compound & symmetry & theory & result \\
\hline
tohdite (Al5O8H) & - & DFT-r2SCAN & mean Bader basin volume (Al) 3.2 Å³; mean Bader basin volume (O) 12.6 Å³; mean Bader basin volume (H) 1.4 Å³ \\
trigonal potassium cadmium scandium bromide KCdScBr6 & P-31c & r2SCAN+rVV10 & mean Bader basin volume (K) 22.0 Å³; mean Bader basin volume (Cd) 16.9 Å³; mean Bader basin volume (Sc) 10.4 Å³; mean Bader basin volume (Br) 40.0 Å³ \\